Compound & Symmetry & System & Theory & Result & lab value \\
\hline
SbRh3 & Pm-3m & +1.2% biaxial strain in the (001) plane & PET-OMat-S (machine-learned potential) & lowest optical phonon at the zone centre (negative if imaginary) 106.5 cm⁻¹ & - \\
Ra₂SrBr₆ & P-62m & - & PET-MAD-S 1.6 (machine-learned potential) & lowest optical phonon at the zone centre (negative if imaginary) 35.05 cm⁻¹ & - \\
half-Heusler HfIrAs & - & - & PBEsol & lowest optical phonon at the zone centre (negative if imaginary) 175.6 cm⁻¹ & - \\
BaPdCuGa & R3m & -3% biaxial strain in the (0001) plane & r²SCAN & lowest optical phonon at the zone centre (negative if imaginary) 53.04 cm⁻¹ & - \\
In4PAsSb2 & Amm2 & - & r²SCAN & lowest optical phonon at the zone centre (negative if imaginary) 37.08 cm⁻¹ & - \\
LiScSn2O6 & R3 & -1.2% uniaxial strain along [0001] & PBEsol & lowest optical phonon at the zone centre (negative if imaginary) 171.0 cm⁻¹ & - \\
RhInO4 & P21/c & - & HISS & lowest optical phonon at the zone centre (negative if imaginary) 101.1 cm⁻¹ & - \\
BeZnS2 & P-4m2 & at 6 GPa & PBEsol & lowest optical phonon at the zone centre (negative if imaginary) 139.5 cm⁻¹; mean lattice thermal conductivity at 300 K 36.12 W/(m K); lattice thermal conductivity across the c axis at 300 K 40.02 W/(m K); lattice thermal conductivity along the c axis at 300 K 28.33 W/(m K); mean lattice thermal conductivity at 300 K with a single isotope of each element 40.48 W/(m K) & - \\
B2PAs & P-4m2 & +1.5% biaxial strain in the (100) plane & HSE06 & lowest optical phonon at the zone centre (negative if imaginary) 261.5 cm⁻¹ & - \\
CaBiS₂Br & C2/m & +3% biaxial strain in (010), no Poisson relaxation & r²SCAN & lowest optical phonon at the zone centre (negative if imaginary) 29.26 cm⁻¹; mean electronic relative permittivity 5.283; long-wavelength refractive index (mean over directions) 2.298 & - \\
Cs₂YbCl₄ & I4/mmm & - & LDA & lowest optical phonon at the zone centre (negative if imaginary) 44.45 cm⁻¹ & - \\
CoPd₅ & P-62m & - & PBEsol & lowest optical phonon at the zone centre (negative if imaginary) 104.7 cm⁻¹ & - \\
beta′-molybdenum trioxide & - & (001)-plane biaxial strain: -2% & PBEsol & lowest optical phonon at the zone centre (negative if imaginary) 35.67 cm⁻¹; mean electronic relative permittivity 6.358; long-wavelength refractive index (mean over directions) 2.522 & unstrained MoO3 (Pnma): electronic permittivity 5.7, refractive index 2.3 \\
silver thiophosphate & Pmn2₁ & (001)-plane biaxial strain: +1.5% & PBEsol & lowest optical phonon at the zone centre (negative if imaginary) 22.90 cm⁻¹ & - \\
BePbSb₂ & I-42d & - & PET-OMAD-S (machine-learned potential) & lowest optical phonon at the zone centre (negative if imaginary) 43.84 cm⁻¹ & - \\
PdCoO₂ delafossite & - & (0001)-plane biaxial strain: -1.2% & PBEsol & lowest optical phonon at the zone centre (negative if imaginary) 160.5 cm⁻¹ & - \\
Sr₂PdZn & R3m & - & PBEsol & lowest optical phonon at the zone centre (negative if imaginary) 71.93 cm⁻¹ & - \\
ZnTlAsSe & R3m & - & r²SCAN & lowest optical phonon at the zone centre (negative if imaginary) 38.75 cm⁻¹ & - \\
Hf₂PdAg & P4/mmm & - & rev-vdW-DF2 & lowest optical phonon at the zone centre (negative if imaginary) 61.68 cm⁻¹ & - \\
CIN & R3m & at 1 GPa & r2SCAN+D3(BJ) & lowest optical phonon at the zone centre (negative if imaginary) 152.7 cm⁻¹ & - \\
ordered Si₀.₅Ge₀.₁Sn₀.₄ & I-4m2 & pressure: 4 GPa & LDA & lowest optical phonon at the zone centre (negative if imaginary) 57.17 cm⁻¹ & - \\
ordered In₀.₆Ga₀.₂Al₀.₂P & Cm & pressure: 2 GPa & r²SCAN & lowest optical phonon at the zone centre (negative if imaginary) 63.48 cm⁻¹; mean electronic relative permittivity 8.948; long-wavelength refractive index (mean over directions) 2.991 & - \\
PdRhIn₂ & Fm-3m & - & BEEF-vdW & lowest optical phonon at the zone centre (negative if imaginary) 97.00 cm⁻¹ & - \\
Pd3Cu & Pmm2 & - & EAM (force field) & lowest optical phonon at the zone centre (negative if imaginary) 85.10 cm⁻¹ & - \\
NaAgLiSb & P6₃mc & (0001)-plane biaxial strain: -0.5% & r²SCAN & lowest optical phonon at the zone centre (negative if imaginary) 39.18 cm⁻¹ & - \\
MnAlSn & Pnma & (001)-plane biaxial strain: -1.6% & PBEsol & lowest optical phonon at the zone centre (negative if imaginary) 96.15 cm⁻¹ & - \\
NiPd₅ & P-62m & - & HSE06 & lowest optical phonon at the zone centre (negative if imaginary) -255.4 cm⁻¹ & - \\
La₂PbI₂ & R-3m & - & rev-vdW-DF2 & lowest optical phonon at the zone centre (negative if imaginary) 53.25 cm⁻¹; onset of strong absorption (10 per μm) 0.545 eV; reflectance at 589 nm 28.34 %; refractive index at 589 nm 2.531; extinction coefficient at 589 nm 1.288; refractive index at 193 nm 1.093 & - \\
wurtzite gallium arsenide & - & - & PBEsol & lowest optical phonon at the zone centre (negative if imaginary) 54.03 cm⁻¹ & - \\
Ta₃AlC₂ MAX phase & - & +0.5% [0001] uniaxial strain & r²SCAN & lowest optical phonon at the zone centre (negative if imaginary) 49.52 cm⁻¹ & - \\
CaRuPdIn & F-43m & - & PBEsol & lowest optical phonon at the zone centre (negative if imaginary) 122.6 cm⁻¹ & - \\
SrAg2Al3 & P6/mmm & on the lattice of SrPd2Al3 & HISS & lowest optical phonon at the zone centre (negative if imaginary) 113.2 cm⁻¹ & - \\